Computed values

1. LaRhIrO$_6$ (space group P$\bar{3}$1c): r2SCAN separation of the two highest valence bands in the VBM spin channel 0.02 eV
2. Sr$_3$MgRu$_2$O$_9$ (space group P$\bar{3}$m1): r2SCAN separation of the two highest valence bands in the VBM spin channel 0.03 eV
3. NaFe(SeO$_3$)$_2$ (space group Pnma): r2SCAN+U separation of the two highest valence bands in the VBM spin channel 0.00 eV
4. CuMgGe$_2$O$_6$ (space group C2/c): r2SCAN separation of the two highest valence bands in the VBM spin channel 0.54 eV
5. C2H10CeCl3O3 (space group #2): r2SCAN+rVV10 separation of the two highest valence bands in the VBM spin channel 0.01 eV, energy spacing ΔE between the α- and β-spin valence-band tops 2.68 eV
6. Tl$_3$CeSb$_2$Se$_6$ (space group C2/m): r2SCAN+rVV10 separation of the two highest valence bands in the VBM spin channel 0.74 eV, energy spacing ΔE between the α- and β-spin valence-band tops 0.71 eV
7. HgFeHF$_6$ (space group P1): r2SCAN+U separation of the two highest valence bands in the VBM spin channel 0.27 eV
8. C$_4$H$_{12}$Cu$_2$F$_4$N$_2$O$_4$ (space group C2/c): r2SCAN+rVV10 separation of the two highest valence bands in the VBM spin channel 0.09 eV
9. Li2PbMnBr6 (space group R3): r2SCAN+U+rVV10 separation of the two highest valence bands in the VBM spin channel 0.10 eV
10. Cl6 Li1 Ru1 Tl2 (space group P-3m1): r2SCAN+rVV10 separation of the two highest valence bands in the VBM spin channel 0.00 eV
11. Cs$_4$CeY$_3$Se$_8$ (space group R$\bar{3}$m): r2SCAN+rVV10 separation of the two highest valence bands in the VBM spin channel 1.51 eV, energy spacing ΔE between the α- and β-spin valence-band tops 1.48 eV
12. AgSnGeO$_5$ (space group C2/c): r2SCAN separation of the two highest valence bands in the VBM spin channel 0.00 eV
13. Na$_3$CeAc$_2$S$_6$ (space group C2/m): r2SCAN+rVV10 separation of the two highest valence bands in the VBM spin channel 1.98 eV, energy spacing ΔE between the α- and β-spin valence-band tops 1.97 eV
14. Co3(AsO4)2 (space group P21/c): r2SCAN+U separation of the two highest valence bands in the VBM spin channel 0.00 eV
15. SrUBr6 (space group C2/c): r2SCAN+rVV10 separation of the two highest valence bands in the VBM spin channel 0.00 eV, energy spacing ΔE between the α- and β-spin valence-band tops 1.36 eV
16. NaMgNpCl$_6$ (space group P$\bar{3}$1c): r2SCAN+rVV10 separation of the two highest valence bands in the VBM spin channel 0.00 eV, energy spacing ΔE between the α- and β-spin valence-band tops 2.47 eV
17. Cs$_3$Er$_2$PuS$_6$ (space group C2/m): r2SCAN+rVV10 separation of the two highest valence bands in the VBM spin channel 0.00 eV, energy spacing ΔE between the α- and β-spin valence-band tops 1.43 eV
18. Ag(BF4)3 (space group R3c): r2SCAN separation of the two highest valence bands in the VBM spin channel 0.00 eV, energy spacing ΔE between the α- and β-spin valence-band tops 0.07 eV
19. AgCuF$_3$ (space group P2$_1$/c): r2SCAN separation of the two highest valence bands in the VBM spin channel 0.00 eV
20. K$_2$VCl$_4$ (space group I4/mmm): r2SCAN+U+rVV10 separation of the two highest valence bands in the VBM spin channel 0.00 eV
21. AgCu$_4$(AsO$_4$)$_3$ (space group C2/c): r2SCAN separation of the two highest valence bands in the VBM spin channel 0.00 eV
22. GdBe$_3$As$_3$ (space group R$\bar{3}$): r2SCAN separation of the two highest valence bands in the VBM spin channel 0.00 eV
23. double perovskite Sr$_2$MnTeO$_6$ (space group P2$_1$/c): r2SCAN+U separation of the two highest valence bands in the VBM spin channel 0.62 eV